Computed values

formula  symmetry  functional  result
Fe<sub>14</sub>CoGa  Cmmm, orthorhombic  r²SCAN with spin–orbit coupling  magnetocrystalline anisotropy constant 0.39 MJ/m³; magnetic anisotropy energy (MAE) 0.030 meV per magnetic atom; anisotropy field B<sub>a</sub> 0.41 T; magnetic hardness parameter 0.29; theoretical maximum energy product 640 kJ/m³; spin contribution to the magnetization 2.38 T
V<sub>2</sub>IrPt<sub>8</sub>  C2/m, monoclinic  r²SCAN with spin–orbit coupling  magnetocrystalline anisotropy constant 4.66 MJ/m³; magnetic anisotropy energy (MAE) 2.4 meV per magnetic atom; spin contribution to the magnetization 0.12 T
Mn<sub>2</sub>Co<sub>2</sub>RhIrAl<sub>2</sub>  P-4m2, tetragonal  r²SCAN with spin–orbit coupling  magnetocrystalline anisotropy constant -2.67 MJ/m³; magnetic anisotropy energy (MAE) -0.42 meV per magnetic atom; spin contribution to the magnetization 0.97 T
NiPt5Al2  Pbam  r²SCAN with spin–orbit coupling  magnetocrystalline anisotropy constant 2.20 MJ/m³; magnetic anisotropy energy (MAE) 1.6 meV per magnetic atom; spin contribution to the magnetization 0.14 T